DFT results

Q: What does r2SCAN+rVV10 give for Cs2Ni3Se4 (space group Fmmm)?
A: The average frequency weighted by the Cs partial VDOS is 64 1/cm, the average frequency weighted by the Ni partial VDOS is 197 1/cm and the average frequency weighted by the Se partial VDOS is 157 1/cm.